BiInSe2 (R3m, #160) by r²SCAN+rVV10 and r²SCAN (remark: signs depend on the cell's orientation) → piezo coefficient d15 52.4 pC/N, piezo coefficient d22 -16.7 pC/N, piezo coefficient d31 -11.6 pC/N, piezo coefficient d33 86.8 pC/N